orthorhombic ZnGeN2 (space group Pna21, no. 33), Al_Ge defect, in equilibrium with the phases into which the crystal would decompose by r2SCAN with HSE06 band edges (remark: further charges may be stable) => formation energy with Fermi level at valence band top (charge 0) 2.24 eV, formation energy with Fermi level at valence band top (charge -1) 2.52 eV
Cd2GaAlSb2Te2 (space group Pm, no. 6) by r2SCAN+rVV10 => net magnetic moment 0.00 μB per atom
IrAu2Zn6 (space group C2/m, no. 12) by r²SCAN => elastic constant (C44) 79.2 GPa, elastic constant (C55) 44.9 GPa, elastic constant (C66) 65.7 GPa, elastic constant (C15) 2.5 GPa, elastic constant (C25) 9.0 GPa, elastic constant (C35) -13.2 GPa
PbCdSn2Te4 (space group P2/m, no. 10) by HSE06 => formation energy -0.34 eV per atom
Mn4PuS8 (space group R-3m) by r²SCAN => site moments (Pu) 4.74 μB
C9H8N2O6 (space group P-1, no. 2) by r2SCAN+rVV10 => elastic constant (C45) 7.6 GPa, elastic constant (C46) -9.5 GPa, elastic constant (C56) -4.8 GPa
BaSrZrNbO6 (space group F-43m, no. 216) by PBEsol => bulk modulus 175 GPa
Fm-3m Co2FeAl(110) on Fd-3m MgAl2O4(110) by r2SCAN+rVV10 => shortest distance across 1.88 Å, interface dipole 0.256 eV